| crystal | symmetry | case | method | result |
|---|---|---|---|---|
| Cs4CrSe4 | I-42m | - | PBEsol+DMFT | maximum long-time d-shell magnetic moment in the paramagnetic phase 2.205 Bohr magnetons; maximum instantaneous local moment of a d shell 2.644 Bohr magnetons |
| Ta₂Co₂Al | P4/mbm, tetragonal | - | PBEsol+DMFT | maximum long-time d-shell magnetic moment in the paramagnetic phase 0.135 Bohr magnetons; maximum instantaneous local moment of a d shell 1.424 Bohr magnetons; mass enhancement m*/m 1.203 |
| Fe2CoGe | F-43m | +2% biaxial strain in the (110) plane | PBEsol+DMFT | maximum long-time d-shell magnetic moment in the paramagnetic phase 2.469 Bohr magnetons; maximum instantaneous local moment of a d shell 2.692 Bohr magnetons |
| Rb₂KRhCl₆ | P3̄m1, trigonal | - | PBEsol+DMFT | maximum long-time d-shell magnetic moment in the paramagnetic phase 0.013 Bohr magnetons; maximum instantaneous local moment of a d shell 1.083 Bohr magnetons |
| BaNi₄O₈ | R3̄m, rhombohedral | - | PBEsol+DMFT | maximum long-time d-shell magnetic moment in the paramagnetic phase 1.590 Bohr magnetons; maximum instantaneous local moment of a d shell 1.713 Bohr magnetons |
| Mg6VZnO8 | P4/mmm | neutral O vacancy (next to 5 Mg and 1 Zn), 32-atom cell | PBEsol+DMFT | maximum long-time d-shell magnetic moment in the paramagnetic phase 2.915 Bohr magnetons; maximum instantaneous local moment of a d shell 2.990 Bohr magnetons |
| CaFeSi₂ | Cmcm, orthorhombic | lattice parameters set to CaFeGe₂ values | PBEsol+DMFT | maximum long-time d-shell magnetic moment in the paramagnetic phase 1.093 Bohr magnetons; maximum instantaneous local moment of a d shell 1.952 Bohr magnetons; mass enhancement m*/m 2.133 |
| NiAu2In4 | R-3m | - | PBEsol+DMFT | maximum long-time d-shell magnetic moment in the paramagnetic phase 0.056 Bohr magnetons; maximum instantaneous local moment of a d shell 0.964 Bohr magnetons; mass enhancement m*/m 1.091 |
| Ba₂TiNbO₆ | Fm3̄m, cubic | - | PBEsol+DMFT | maximum long-time d-shell magnetic moment in the paramagnetic phase 0.166 Bohr magnetons; maximum instantaneous local moment of a d shell 1.425 Bohr magnetons; mass enhancement m*/m 1.271 |
| MnFe₃ | Pm3̄n, cubic | - | PBEsol+DMFT | maximum long-time d-shell magnetic moment in the paramagnetic phase 2.551 Bohr magnetons; maximum instantaneous local moment of a d shell 3.090 Bohr magnetons |
| MoZrV₂Se₈ | P2/m, monoclinic | pressure: 1 GPa | PBEsol+DMFT | maximum long-time d-shell magnetic moment in the paramagnetic phase 0.811 Bohr magnetons; maximum instantaneous local moment of a d shell 1.981 Bohr magnetons; mass enhancement m*/m 1.578 |
| Ru₃Si | Fm3̄m, cubic | lattice parameters set to Fe₃Si values | PBEsol+DMFT | maximum long-time d-shell magnetic moment in the paramagnetic phase 0.399 Bohr magnetons; maximum instantaneous local moment of a d shell 1.541 Bohr magnetons; mass enhancement m*/m 1.319 |
| ScHfMn₄ | F4̄3m, cubic | Fe_Mn center, 1 in every 16 substituted | PBEsol+DMFT | maximum long-time d-shell magnetic moment in the paramagnetic phase 0.794 Bohr magnetons; maximum instantaneous local moment of a d shell 2.178 Bohr magnetons |
| RuAu₂O₅ | I4mm, tetragonal | lattice parameters set to RuCu₂O₅ values | PBEsol+DMFT | maximum long-time d-shell magnetic moment in the paramagnetic phase 0.559 Bohr magnetons; maximum instantaneous local moment of a d shell 1.581 Bohr magnetons; mass enhancement m*/m 1.392 |
| ZrTiSn | - | thin (001)-oriented layer, with a thickness of about 8 Å, orientation given in the ordered crystal's own axes | PBEsol+DMFT | maximum long-time d-shell magnetic moment in the paramagnetic phase 0.435 Bohr magnetons; maximum instantaneous local moment of a d shell 1.682 Bohr magnetons; mass enhancement m*/m 1.246 |
| TiMnSb | P4/nmm | - | PBEsol+DMFT | maximum long-time d-shell magnetic moment in the paramagnetic phase 0.304 Bohr magnetons; maximum instantaneous local moment of a d shell 1.965 Bohr magnetons; mass enhancement m*/m 1.366 |